{"compound": "CaAuSi", "space_group": "P-6m2", "method": "r²SCAN", "ρλ along the worst axis [×10⁻¹⁶ Ω m²]": 15.4}
{"compound": "Ca3Mg2Ga", "space_group": "Cmmm", "method": "r²SCAN", "ρλ along the worst axis [×10⁻¹⁶ Ω m²]": 21.1}
{"compound": "La5Mg8Ge8", "space_group": "C2/m", "method": "r²SCAN", "ρλ along the worst axis [×10⁻¹⁶ Ω m²]": 142}